DFT results

r2SCAN+rVV10 gives In2TeSe2 in C2/m (at 300 K) a median heat-carrier MFP of 11 nm, a median group velocity v<sub>g</sub> of the heat carriers of 1.5 km s⁻¹ and a median lifetime of the phonons responsible for heat conduction of 6.1 ps. r2SCAN+rVV10 gives AmI<sub>3</sub> in Cmcm a closest Am–I contact distance of 3.12 Å.